r²SCAN run on Hf₂Al₆Si in C2/m finished: CIELAB lightness L* = 82, colour parameter a* = 1, CIELAB b* = -2, C* (CIELAB color) = 2
HSE run on Y₂ScN₃ in P-3m1, substitutional zirconium impurity at the yttrium site (ZrY) (remark: further charges may be stable) finished: (+/0) CTL above the VBM = 0.99 eV, (+/0) CTL below the CBM = 0.00 eV
r²SCAN run on MnNiAs₄ in P2/m finished: logarithmic volume derivative of the magnetic moment = 2.07, hydrostatic bulk modulus = 74.6 GPa
HSE06+SOC run on AlP/Al0.625Ga0.375P on GaP(001) finished: band offset CBM(Al₀.₆₂₅Ga₀.₃₇₅P) − CBM(AlP) = 0.224 eV, band offset VBM(AlP) − VBM(Al₀.₆₂₅Ga₀.₃₇₅P) = -0.223 eV, calculated energy gap of AlP = 2.204 eV, calculated energy gap of Al₀.₆₂₅Ga₀.₃₇₅P = 2.206 eV
r2SCAN+rVV10 run on Sc(HCO₂)₃ in R-3c finished: ΔEf = -1.50 eV/atom
GGA-PBEsol run on Cd₂Sn₃S₃Se₂ in R-3m (remark: doubtful: the gap is so narrow that the bands may be crossed or inverted) finished: calculated bandgap = 0.07 eV
r2SCAN+rVV10 run on La₃PS₂ in Immm finished: hyperbolic spectral bandwidth Δ(ħω) = 0.00 eV, absorptive part ε2 of the interband dielectric function averaged from 800 to 2500 nm = 1.5
r²SCAN run on Y₂MgAl in P4/mmm finished: atomic volume = 25.4 Å³ per atom
r²SCAN run on Zr₄BS₃ in Cmmm finished: interband ε2 at 0.5 eV = 33, interband ε2 at 0.75 eV = 23, interband ε2 at 1 eV = 19, interband ε2 at 1.25 eV = 25, interband ε2 at 1.5 eV = 19, interband ε2 at 2 eV = 14
r2SCAN+rVV10 run on Rb₂PdI₂Cl₄ in I4/mmm finished: electron occupation of the 3p subshell per chlorine atom = 5.5, occupied Cl 3p band centre relative to the VBM = -2.44 eV
r²SCAN run on La₂HfO₅ in C2/c finished: decomposition energy (negative if stable) = 30 meV atom⁻¹
r²SCAN run on WP in I41md finished: ΔEf = -0.38 eV/atom
MS0 run on V₂Pt₃S₄Se₆ in P3m1 (remark: doubtful: the cells may be in different spin or electronic states, so their differences needn't come from the stated change) finished: N(E) within ~0.4 eV of EF = 0.442 states/eV per atom, spin polarisation in the vicinity of the Fermi level = 66.81 %
r2SCAN+rVV10 run on BaCu₂Te₂Se₆ in P-1 finished: mean Bader charge on barium atoms = 1.48 e, mean Bader charge on copper atoms = 0.53 e, mean Bader charge on tellurium atoms = 0.36 e, mean Bader charge on selenium atoms = -0.54 e
r²SCAN run on Ni₃Cu in R-3m finished: mean Bader charge on nickel atoms = -0.02 e, mean Bader charge on copper atoms = 0.05 e
r2SCAN+rVV10 run on ZnGa₂Te₂Se₂ in P1 finished: F_vib including zero-point energy at 50 K = 26 meV atom⁻¹, F_vib including zero-point energy at 100 K = 20 meV atom⁻¹, F_vib including zero-point energy at 200 K = -3 meV atom⁻¹, F_vib including zero-point energy at 298 K = -38 meV atom⁻¹, F_vib including zero-point energy at 600 K = -187 meV atom⁻¹, F_vib including zero-point energy at 1000 K = -445 meV atom⁻¹